DFT-HSE06 run on Al3BC [P63/mmc] finished: cell volume V (10 atoms) = 124.7 Å³
SevenNet-0 (machine-learned potential) run on Cu3Au-type HfRh3 finished: cell volume V = 61.87 Å³, number of atoms in the cell = 4
r2SCAN+rVV10 run on LuBiO3 [Ccc2] finished: unit cell volume (Z = 8) = 677.2 Å³, volume per atom = 16.93 Å³
DFT-r2SCAN run on Dy2RhAg [Fm-3m] finished: conventional cell volume = 342.7 Å³, number of formula units Z = 4
DFT-r2SCAN run on YLuCu4O8 [I-4] finished: cell volume V (28 atoms) = 300.0 Å³, volume per atom = 10.71 Å³
revPBE run on NbGa2 [P6/mmm] finished: volume of the conventional unit cell = 50.14 Å³, number of atoms in the cell = 3, volume per atom = 16.71 Å³
DFT-r2SCAN run on TaRu3Si2 [P4/mmm] finished: unit cell volume = 80.52 Å³, number of formula units Z = 1, volume per atom = 13.42 Å³
PET-MAD-S 1.6 (machine-learned potential) run on open-framework Si (Si24) [Cmcm] finished: unit-cell volume (24 atoms) = 523.3 Å³
MACE-MPA-0 (machine-learned potential) run on HgS [Cmc21] finished: conventional cell volume (8 atoms) = 217.3 Å³
SevenNet-0 (machine-learned potential) run on Al3BN4 [P3m1] finished: cell volume (8 atoms) = 76.12 Å³, volume per atom = 9.515 Å³
DFT-PBEsol run on VFe3N [Pm-3m] (remark: doubtful) finished: conventional cell volume = 50.90 Å³, number of formula units Z = 1
DFT-PBE run on LaYSc2O6 [Pm] finished: unit cell volume (Z = 1) = 138.6 Å³, volume per atom = 13.86 Å³